DFT results

compound  symmetry  functional  remark  result
KAu4In6  P-6m2  LAK  -  unit cell volume (11 atoms) 279.3 Å³; volume per atom 25.39 Å³
ordered Ge0.5Si0.5O2  Pmmm  rigid-ion Morse (force field)  -  unit cell volume (12 atoms) 106.6 Å³; volume per atom 8.882 Å³
GaIn3N4  P-43m  PET-OMat-S (machine-learned potential)  -  cell volume V 119.3 Å³; number of formula units Z 1
NiCu4In  P6/mmm  HSE06 hybrid DFT  -  unit cell volume 79.59 Å³; number of atoms in the cell 6
TaNbCN  Pmm2  DFT-LDA  -  volume of the unit cell (4 atoms) 42.75 Å³; volume per atom 10.69 Å³
AgCdSeF  P4/nmm  PET-MAD-S 1.6 (machine-learned potential)  -  unit cell volume 140.8 Å³; number of atoms in the cell 8
RhP2  Pa-3  DFT (PBE)  -  unit cell volume 185.0 Å³; number of atoms in the cell 12
Cs2NaYH6  Fm-3m  PBE0  -  unit-cell volume 792.0 Å³; number of formula units Z 4; volume per atom 19.80 Å³
1T-PtSe2  -  DFT-LDA  doubtful: it relaxed to a cell whose proportions differ from the given one's by over 8%  volume of the conventional unit cell (3 atoms) 57.54 Å³
Cs2TiF6  P-3m1  mBEEF  -  unit cell volume 173.3 Å³; number of formula units Z 1
Ag2CuPTe4  I-4  r2SCAN meta-GGA  -  unit cell volume (Z = 2) 459.7 Å³
CdBe4S4Se  I-4m2  r2SCAN meta-GGA  -  unit cell volume 336.9 Å³; number of atoms in the cell 20
SbAlN2  R-3m  DFT (PBEsol)  -  volume of the unit cell (hexagonal axes) 139.0 Å³; number of formula units Z 3
MnP-type NiSi  Pnma  r2SCAN meta-GGA  -  cell volume V (8 atoms) 95.21 Å³; volume per atom 11.90 Å³
alpha-quartz GeO2  P3221  DFT (PBEsol)  -  unit cell volume (Z = 3) 122.6 Å³
Pb3Cd2SeTe4  R-3m  SCAN  -  volume of the conventional unit cell (hexagonal axes, Z = 3) 915.3 Å³
Ba3Ca4  I4/mmm  r2SCAN meta-GGA  -  volume of the unit cell (14 atoms) 730.4 Å³
NaGd(NH2)4  C2/c  r2SCAN meta-GGA  -  cell volume (Z = 4) 552.2 Å³
Na3Cu8Se8  P-3m1  r2SCAN+rVV10  -  volume of the conventional unit cell (Z = 1) 373.7 Å³
Fe3As  Pm-3m  optB88-vdW  -  conventional cell volume 50.08 Å³; number of atoms in the cell 4; volume per atom 12.52 Å³
La2Ga2Ge  C2/m  r2SCAN meta-GGA  -  unit cell volume 507.8 Å³; number of formula units Z 4
L12 Pt3Sn  Pm-3m  DFT (PBEsol)  -  unit cell volume (4 atoms) 64.31 Å³
Cs3Na3As2  P3m1  HSE06 hybrid DFT  -  unit cell volume 318.5 Å³; number of formula units Z 1
SrSnF6  P312  rev-vdW-DF2  -  unit cell volume 141.2 Å³; number of formula units Z 1